DFT results

When Ba2AuSb3 in Fmmm is calculated with r²SCAN+rVV10, the absorption of a small sphere in water (400 to 700 nm) is 14 μm²/μm³ and the absorption of a small sphere in water (700 to 1350 nm) is 4.4 μm²/μm³.
When orthorhombic IrCuB in Fdd2, orthorhombic is calculated with r2SCAN meta-GGA, the absorption of a small sphere in water (400 to 700 nm) is 13 μm²/μm³ and the absorption of a small sphere in water (700 to 1350 nm) is 5.1 μm²/μm³.
When tetragonal ScRhPt6 in P4/mmm, tetragonal is calculated with r2SCAN meta-GGA, the absorption of a small sphere in water (400 to 700 nm) is 11 μm²/μm³ and the absorption of a small sphere in water (700 to 1350 nm) is 3.8 μm²/μm³.
We ran r2SCAN meta-GGA on monoclinic Mg3Ni2In4 in C2/m, monoclinic and found that its absorption of a small sphere in water (400 to 700 nm) is 12 μm²/μm³ and its absorption of a small sphere in water (700 to 1350 nm) is 3.7 μm²/μm³.
We ran r²SCAN+rVV10 on rhombohedral La4GeS3 in R-3m, rhombohedral and found that its absorption of a small sphere in water (400 to 700 nm) is 20 μm²/μm³ and its absorption of a small sphere in water (700 to 1350 nm) is 17 μm²/μm³.
We ran r2SCAN meta-GGA on Y5NS4 in I4/mmm and found that its absorption of a small sphere in water (400 to 700 nm) is 49 μm²/μm³ and its absorption of a small sphere in water (700 to 1350 nm) is 5.3 μm²/μm³.
We ran r2SCAN meta-GGA on tetragonal Ti6IrCu in I4/mmm, tetragonal and found that its absorption of a small sphere in water (400 to 700 nm) is 14 μm²/μm³ and its absorption of a small sphere in water (700 to 1350 nm) is 4.1 μm²/μm³.
When CuZnP in C2 is calculated with r2SCAN meta-GGA, the absorption of a small sphere in water (400 to 700 nm) is 5.7 μm²/μm³ and the absorption of a small sphere in water (700 to 1350 nm) is 0.71 μm²/μm³.
When rhombohedral ZnGa2Al4 in R-3m, rhombohedral is calculated with r2SCAN meta-GGA, the absorption of a small sphere in water (400 to 700 nm) is 2.5 μm²/μm³ and the absorption of a small sphere in water (700 to 1350 nm) is 0.77 μm²/μm³.
When orthorhombic Sc3RuGa2AlGe2 in Amm2, orthorhombic is calculated with r2SCAN meta-GGA, the absorption of a small sphere in water (400 to 700 nm) is 8.8 μm²/μm³ and the absorption of a small sphere in water (700 to 1350 nm) is 3.7 μm²/μm³.
We ran r2SCAN meta-GGA on tetragonal Ti5Si2Bi in I4/mcm, tetragonal and found that its absorption of a small sphere in water (400 to 700 nm) is 15 μm²/μm³ and its absorption of a small sphere in water (700 to 1350 nm) is 6.2 μm²/μm³.
We ran r2SCAN meta-GGA on tetragonal Y2Cu3Sn6 in I4mm, tetragonal and found that its absorption of a small sphere in water (400 to 700 nm) is 14 μm²/μm³ and its absorption of a small sphere in water (700 to 1350 nm) is 4.6 μm²/μm³.
We ran r2SCAN meta-GGA on tetragonal LaRh2GeBi in P4/nmm, tetragonal and found that its absorption of a small sphere in water (400 to 700 nm) is 19 μm²/μm³ and its absorption of a small sphere in water (700 to 1350 nm) is 7.8 μm²/μm³.
We ran r2SCAN meta-GGA on orthorhombic PtSc6S4 in Cmcm, orthorhombic and found that its absorption of a small sphere in water (400 to 700 nm) is 31 μm²/μm³ and its absorption of a small sphere in water (700 to 1350 nm) is 6.8 μm²/μm³.
When monoclinic Y2PdCu2 in C2/m, monoclinic is calculated with r2SCAN meta-GGA, the absorption of a small sphere in water (400 to 700 nm) is 23 μm²/μm³ and the absorption of a small sphere in water (700 to 1350 nm) is 5.4 μm²/μm³.
We ran r2SCAN meta-GGA on orthorhombic Y2RhCuAl4 in Amm2, orthorhombic and found that its absorption of a small sphere in water (400 to 700 nm) is 18 μm²/μm³ and its absorption of a small sphere in water (700 to 1350 nm) is 5.0 μm²/μm³.
We ran r2SCAN meta-GGA on tetragonal TaMn2Pt in P4/mmm, tetragonal and found that its absorption of a small sphere in water (400 to 700 nm) is 10 μm²/μm³ and its absorption of a small sphere in water (700 to 1350 nm) is 3.6 μm²/μm³.
We ran r2SCAN meta-GGA on tetragonal Ti2Ir9Zn in P4/mmm, tetragonal and found that its absorption of a small sphere in water (400 to 700 nm) is 7.5 μm²/μm³ and its absorption of a small sphere in water (700 to 1350 nm) is 3.6 μm²/μm³.
We ran r2SCAN meta-GGA on tetragonal Ca2Cu4AlSi3 in P-4m2, tetragonal and found that its absorption of a small sphere in water (400 to 700 nm) is 24 μm²/μm³ and its absorption of a small sphere in water (700 to 1350 nm) is 6.6 μm²/μm³.
When orthorhombic Ag7O8(NO3) in Fmm2, orthorhombic is calculated with r2SCAN meta-GGA, the absorption of a small sphere in water (400 to 700 nm) is 25 μm²/μm³ and the absorption of a small sphere in water (700 to 1350 nm) is 10 μm²/μm³.
When Mg3Sn2 in R-3c is calculated with r2SCAN meta-GGA, the absorption of a small sphere in water (400 to 700 nm) is 5.6 μm²/μm³ and the absorption of a small sphere in water (700 to 1350 nm) is 1.3 μm²/μm³.
We ran r2SCAN meta-GGA on tetragonal Mg2Rh5Si2As in P4/mbm, tetragonal and found that its absorption of a small sphere in water (400 to 700 nm) is 16 μm²/μm³ and its absorption of a small sphere in water (700 to 1350 nm) is 4.8 μm²/μm³.
When orthorhombic RhIrPd in Pmmn, orthorhombic is calculated with r2SCAN meta-GGA, the absorption of a small sphere in water (400 to 700 nm) is 7.5 μm²/μm³ and the absorption of a small sphere in water (700 to 1350 nm) is 1.5 μm²/μm³.
We ran r2SCAN meta-GGA on orthorhombic V2PdPt in Cmmm, orthorhombic and found that its absorption of a small sphere in water (400 to 700 nm) is 10 μm²/μm³ and its absorption of a small sphere in water (700 to 1350 nm) is 4.3 μm²/μm³.
When rhombohedral Mg6IrZn12 in R-3, rhombohedral is calculated with r2SCAN meta-GGA, the absorption of a small sphere in water (400 to 700 nm) is 11 μm²/μm³ and the absorption of a small sphere in water (700 to 1350 nm) is 2.5 μm²/μm³.
We ran r2SCAN meta-GGA on orthorhombic Y2IrSi in Amm2, orthorhombic and found that its absorption of a small sphere in water (400 to 700 nm) is 19 μm²/μm³ and its absorption of a small sphere in water (700 to 1350 nm) is 4.7 μm²/μm³.
We ran r2SCAN meta-GGA on tetragonal Sc2HfRh5Si2 in P4/mbm, tetragonal and found that its absorption of a small sphere in water (400 to 700 nm) is 14 μm²/μm³ and its absorption of a small sphere in water (700 to 1350 nm) is 5.2 μm²/μm³.
We ran r2SCAN meta-GGA on La2NiPt in P21/m and found that its absorption of a small sphere in water (400 to 700 nm) is 18 μm²/μm³ and its absorption of a small sphere in water (700 to 1350 nm) is 6.4 μm²/μm³.
We ran r2SCAN meta-GGA on monoclinic Ca8CuN2 in C2/m, monoclinic and found that its absorption of a small sphere in water (400 to 700 nm) is 37 μm²/μm³ and its absorption of a small sphere in water (700 to 1350 nm) is 15 μm²/μm³.
We ran r2SCAN meta-GGA on Ca2Pt4AgSb3 in P-4m2 and found that its absorption of a small sphere in water (400 to 700 nm) is 21 μm²/μm³ and its absorption of a small sphere in water (700 to 1350 nm) is 8.0 μm²/μm³.
We ran r2SCAN meta-GGA on monoclinic CaZn2Ga4 in C2/m, monoclinic and found that its absorption of a small sphere in water (400 to 700 nm) is 8.0 μm²/μm³ and its absorption of a small sphere in water (700 to 1350 nm) is 2.7 μm²/μm³.
When tetragonal Sc2CoAl4Si2 in I4/mmm, tetragonal is calculated with r2SCAN meta-GGA, the absorption of a small sphere in water (400 to 700 nm) is 12 μm²/μm³ and the absorption of a small sphere in water (700 to 1350 nm) is 5.4 μm²/μm³.